| Compound | Space group | Functional | Calculated band gap Eg [eV] |
|---|---|---|---|
| KBaP | P-62m | DFT-HSE06 | 1.31 |